| Compound | Space group | Functional | Remark | Result |
|---|---|---|---|---|
| ordered Sn$_{0.75}$Ge$_{0.25}$O$_{2}$ | P2, #3 | DFT-PBEsol | - | cell volume 135.2 Å³; number of atoms in the cell 12; volume per atom 11.26 Å³ |
| CuAu-I ordered InGaAs2 | P-4m2 | PET-OMAD-S (machine-learned potential) | - | cell volume 101.7 Å³; number of formula units Z 1 |
| Cs$_{15}$AgPd$_{8}$I$_{16}$Cl$_{32}$ | Cm, #8 | HSEsol | - | cell volume V (Z = 2) 4709 Å³ |
| AgCuSn | I4/mmm, #139 | PET-OMAD-S (machine-learned potential) | - | cell volume V 209.5 Å³; number of atoms in the cell 12 |
| Ta5WMo6 | Immm | SevenNet-l3i5 (machine-learned potential) | - | unit cell volume (24 atoms) 403.1 Å³; volume per atom 16.80 Å³ |
| C$_{12}$H$_{13}$BN$_{8}$ | P2$_{1}$, #4 | r2SCAN+rVV10 | - | cell volume V (Z = 2) 629.7 Å³ |
| Ta2NiS5 | Cmcm | PBE0 | - | cell volume 714.6 Å³; number of formula units Z 4 |
| Ti2NbCN2 | Immm | DFT-PBEsol | - | unit cell volume 118.9 Å³; number of atoms in the cell 12 |
| pyrite IrSe$_{2}$ | - | MACE-MPA-0 (machine-learned potential) | - | cell volume V 223.8 Å³; number of formula units Z 4 |
| Zr$_{4}$CoRu$_{3}$Si$_{4}$ | P-1, #2 | SevenNet-l3i5 (machine-learned potential) | doubtful: it relaxed to a cell whose proportions differ from the given one's by over 8% | unit cell volume 192.6 Å³; number of atoms in the cell 12; volume per atom 16.05 Å³ |
| Cs$_{4}$HfO$_{4}$ | Ibam, #72 | r2SCAN+rVV10 | - | cell volume 1013 Å³; number of atoms in the cell 36 |
| NbH | I4/mmm, #139 | PET-MAD-S 1.6 (machine-learned potential) | - | unit cell volume 40.39 Å³; number of formula units Z 2; volume per atom 10.10 Å³ |
| Li$_{2}$HfCl$_{6}$ | R-3, #148 | r2SCAN+rVV10 | - | cell volume (hexagonal axes, 27 atoms) 598.0 Å³; volume per atom 22.15 Å³ |
| GaBNP | P-6m2, #187 | PET-OMAD-S+D3(BJ) (machine-learned potential) | - | volume of the unit cell 56.50 Å³; number of atoms in the cell 4 |
| SrPd$_{5}$ | P6/mmm, #191 | DFT-r2SCAN | - | volume of the conventional unit cell (Z = 1) 111.3 Å³ |
| Ba2MgO3 | Immm | DFT-HSE06 | doubtful: two programs disagree under PBEsol | cell volume (12 atoms) 203.2 Å³ |
| Ti2CuZn3 | Fmmm | DFT-r2SCAN | - | unit cell volume 697.9 Å³; number of atoms in the cell 48 |
| CaYAlGe2 | Pnma | DFT-PBEsol | - | unit cell volume (Z = 4) 420.6 Å³ |
| Mo$_{2}$SSe$_{3}$ | Pmc2$_{1}$, #26 | HSE06+D3 | - | cell volume V 234.4 Å³; number of formula units Z 2 |
| rutile TiO$_{2}$ | P4$_{2}$/mnm, #136 | DFT-PBE | - | unit cell volume 64.01 Å³; number of formula units Z 2 |
| Nb$_{3}$WPt$_{2}$Al$_{6}$ | R3m, #160 | vdW-DF3-opt2 | - | cell volume (hexagonal axes) 553.1 Å³; number of atoms in the cell 36; volume per atom 15.37 Å³ |
| LuTaOs$_{2}$ | Fm-3m, #225 | r2SCAN+rVV10 | - | conventional cell volume 267.4 Å³; number of atoms in the cell 16; volume per atom 16.71 Å³ |
| Y$_{2}$Mn$_{4}$Sn$_{3}$Si | Amm2, #38 | DFT-r2SCAN | not the ground state; doubtful: the cells may be in different spin or electronic states, so their differences needn't come from the stated change | volume of the unit cell 423.9 Å³; number of formula units Z 2 |
| Ti$_{8}$Mn$_{2}$Co$_{5}$Rh | I4/mmm, #139 | PET-OMat-S (machine-learned potential) | - | cell volume V (Z = 2) 429.5 Å³; volume per atom 13.42 Å³ |
| C$_{11}$H$_{19}$N$_{4}$O$_{4}$P | P-1, #2 | r2SCAN+rVV10 | - | conventional cell volume 663.0 Å³; number of formula units Z 2 |
| MgB$_{2}$O$_{4}$ | C2/c, #15 | DFT-r2SCAN | - | unit-cell volume 219.0 Å³; number of atoms in the cell 28 |
| CsZnScF6 | P312 | AM05 | - | unit cell volume 171.0 Å³; number of formula units Z 1; volume per atom 19.00 Å³ |
| BaBeS$_{2}$ | P3m1, #156 | DFT-PBE | - | unit cell volume 105.7 Å³; number of atoms in the cell 4; volume per atom 26.42 Å³ |
| B$_{4}$AlSb$_{3}$As$_{2}$ | Imm2, #44 | SevenNet-0 (machine-learned potential) | - | unit cell volume 364.4 Å³; number of atoms in the cell 20 |
| NaAs3O4I2 | Amm2 | DFT-PBEsol | - | unit cell volume (Z = 2) 347.6 Å³ |
| VSe$_{2}$ | R-3m, #166 | PBE+D3(BJ) | - | unit cell volume (hexagonal axes) 172.9 Å³; number of atoms in the cell 9; volume per atom 19.21 Å³ |
| Mg4SSeTe2 | R3m | DFT-PBEsol | - | cell volume (hexagonal axes) 685.4 Å³; number of formula units Z 3 |